DFT results

When V2GeC [P63/mmc] is calculated with vdW-DF2 (remark: the same as without the splitting, since it is a metal in vdW-DF2), the ω_max(Γ) with LO-TO splitting is 606 cm^-1.